| Compound | Space group | Method | Result |
|---|---|---|---|
| tetragonal Sr4RhMnO8 | P4/mmm | PBE+U | unit cell volume 192.4 Å³; number of formula units Z 1 |
| cubic LiCo4FeO8 | F-43m | r2SCAN+U | unit cell volume 518.0 Å³; number of atoms in the cell 56 |
| tetragonal Au4BP | P4/mmm | r2SCAN | unit cell volume (6 atoms) 100.4 Å³ |
| barytocalcite BaCaC2O6 | - | MACE-MPA-0 (machine-learned potential) | unit cell volume 278.8 Å³; number of atoms in the cell 20; volume per atom 13.94 Å³ |